hexagonal Ti5Ta3Al2B4C4 [P6_3/mmc, #194] was studied in r²SCAN, where its unit cell volume equals 408.6 Å³, its number of formula units Z equals 2 and its volume per atom equals 11.35 Å³. tetragonal TiTaNb2N4 [P4/mmm, #123] was studied in optB86b-vdW, where its unit cell volume equals 84.39 Å³, its number of atoms in the cell equals 8 and its volume per atom equals 10.55 Å³. Within r²SCAN, Ca2MnTiO6 [P21/c] is found to have a unit cell volume (Z = 2) of 214.0 Å³. monoclinic Ge5S4Te [C2/m, #12] was studied in PET-OMAD-S (machine-learned potential), where its unit cell volume equals 408.9 Å³, its number of formula units Z equals 2 and its volume per atom equals 20.44 Å³.